Calculated properties

| Formula | Space group | experiment | Functional | Remark | Result |
|---|---|---|---|---|---|
| Hg(ClO₄)₂·6H₂O | P3̄m1 | - | r²SCAN+rVV10 | - | energy above hull 79 meV/atom; cohesive energy 3.15 eV/atom; density 3.03 g/cm³; formation energy with spin-orbit coupling -0.687 eV/atom |
| LiCa₃Sb₂H | Pnma | - | r²SCAN | - | energy above hull 4 meV/atom; cohesive energy 3.27 eV/atom; density 3.66 g/cm³; formation energy with spin-orbit coupling -1.086 eV/atom |
| BaZnTi2O6 | C2/c | - | r²SCAN | - | energy above hull 78 meV/atom; cohesive energy 5.96 eV/atom; density 4.25 g/cm³ |
| C6H8N2O2S | P-1 | - | r²SCAN+rVV10 | - | energy above hull 165 meV/atom; cohesive energy 4.69 eV/atom; density 1.59 g/cm³ |
| Ti₂CoRhBi₂ | Pm | - | r²SCAN | - | energy above hull 10 meV/atom; cohesive energy 4.44 eV/atom; density 9.82 g/cm³; formation energy with spin-orbit coupling -0.379 eV/atom |
| Cs₆CdCl₈ | Fm3̄m | - | r²SCAN+rVV10 | - | energy above hull 64 meV/atom; cohesive energy 3.22 eV/atom; density 3.18 g/cm³ |
| Pb5Cu2(CO3)(SO4)3(OH)6 | Pmn21 | density 5.67 g/cm³ (caledonite, single crystal, X-ray density, literature value) | r²SCAN+rVV10 | - | energy above hull 6 meV/atom; cohesive energy 4.40 eV/atom; density 5.81 g/cm³; formation energy with spin-orbit coupling -1.342 eV/atom |
| C₈H₁₂N₂NiO₄S | Pmc2₁ | - | r²SCAN+rVV10 | - | energy above hull 154 meV/atom; cohesive energy 4.66 eV/atom; density 1.99 g/cm³ |
| K₃ScTe₃ | C2/m | - | r²SCAN+rVV10 | - | energy above hull 38 meV/atom; cohesive energy 3.40 eV/atom; density 3.16 g/cm³; formation energy with spin-orbit coupling -1.321 eV/atom |
| C13H17Cl2N5O2Pt | P-1 | - | r²SCAN+rVV10 | - | energy above hull 245 meV/atom; cohesive energy 4.66 eV/atom; density 2.19 g/cm³; formation energy with spin-orbit coupling -0.203 eV/atom |
| HfSe₂S | P2₁/m | - | r²SCAN+rVV10 | - | energy above hull 0.0 meV/atom; cohesive energy 5.06 eV/atom; density 6.86 g/cm³; formation energy with spin-orbit coupling -1.266 eV/atom |
| K₂SrCu(NO₂)₆ | Fmmm | - | r²SCAN+U | - | energy above hull 139 meV/atom; density 2.84 g/cm³ |
| YS₂ | P2₁/c | YS2 (phase not stated): density 4.35 g/cm³ (x-ray) | r²SCAN | - | energy above hull 17 meV/atom; cohesive energy 5.33 eV/atom; density 4.19 g/cm³ |
| Am₃Si₂B₆O₁₆ | P1̄ | - | r²SCAN | One compound that might be among its lowest competing phases, Am3Si2O7(BO3) (structure by analogy, space group Pbca, with 128 atoms in its primitive cell), went uncalculated, so the energy above the hull may be too low | energy above hull 22 meV/atom |
| C₁₃H₁₅N₂O₅PS | P1̄ | - | r²SCAN+rVV10 | - | energy above hull 286 meV/atom; cohesive energy 4.79 eV/atom; density 1.57 g/cm³ |
| K₃Y₂ScS₆ | C2/m | - | r²SCAN+rVV10 | - | energy above hull 8 meV/atom; cohesive energy 4.99 eV/atom; density 3.00 g/cm³ |
| MgTiF₆ | Fm3̄m | - | r²SCAN | - | energy above hull 0.0 meV/atom; cohesive energy 5.22 eV/atom; density 2.72 g/cm³ |
| Na₂CaMnF₆ | R3 | - | r²SCAN+U | - | energy above hull 34 meV/atom; density 3.07 g/cm³ |
| Rb₂TlCaCl₅ | P4/mmm | - | r²SCAN+rVV10 | - | energy above hull 73 meV/atom; cohesive energy 3.60 eV/atom; density 3.22 g/cm³; formation energy with spin-orbit coupling -2.156 eV/atom |
| CuMgAs₂O₇ | P2₁/c | - | r²SCAN | - | energy above hull 3 meV/atom; cohesive energy 4.43 eV/atom; density 4.41 g/cm³ |
| PbZr(BO₃)₂ | R3̄c | - | r²SCAN | - | energy above hull 10 meV/atom; cohesive energy 6.49 eV/atom; density 5.55 g/cm³; formation energy with spin-orbit coupling -2.664 eV/atom |
| RbCuAl(PO4)2 | P21/c | - | r²SCAN+U | - | energy above hull 0.0 meV/atom; density 3.69 g/cm³ |
| MnTiS₃ | R3̄ | - | r²SCAN | - | energy above hull 37 meV/atom; cohesive energy 4.66 eV/atom; density 3.57 g/cm³ |
| neptunite (KNa₂LiFe₂Ti₂Si₈O₂₄) | - | - | r²SCAN+U | - | energy above hull 0.0 meV/atom; density 3.25 g/cm³ |
| RbBiP₄O₁₂ | C2/c | - | r²SCAN | - | energy above hull 0.0 meV/atom; cohesive energy 5.07 eV/atom; density 4.11 g/cm³; formation energy with spin-orbit coupling -2.219 eV/atom |
| BaSr₃Mn₄O₁₂ | P6̄m2 | - | r²SCAN+U | - | energy above hull 15 meV/atom; density 5.64 g/cm³ |
| CaMgRuH₆ | F4̄3m | - | r²SCAN | - | energy above hull 19 meV/atom; cohesive energy 3.22 eV/atom; density 3.46 g/cm³ |
| Na₂Cu₄S₃ | C2/m | density 4.45 g/cm³ (Ag4K2S3 type, single crystal, directly measured density) | r²SCAN | - | energy above hull 19 meV/atom; cohesive energy 3.58 eV/atom; density 4.48 g/cm³ |
| K3CuO3 | P-1 | - | r²SCAN | - | energy above hull 0.0 meV/atom; cohesive energy 3.37 eV/atom; density 3.20 g/cm³ |
| K₂CdI₄ | P2₁/m | - | r²SCAN+rVV10 | - | energy above hull 15 meV/atom; cohesive energy 2.54 eV/atom; density 3.96 g/cm³; formation energy with spin-orbit coupling -1.244 eV/atom |
| La₂CoPtO₆ | R3̄ | - | r²SCAN+U | - | energy above hull 11 meV/atom; density 8.32 g/cm³; formation energy with spin-orbit coupling -2.472 eV/atom |
| Gd₂MgO₂Se₂ | P4₂/nmc | - | r²SCAN | - | energy above hull 29 meV/atom; cohesive energy 5.70 eV/atom; density 6.30 g/cm³ |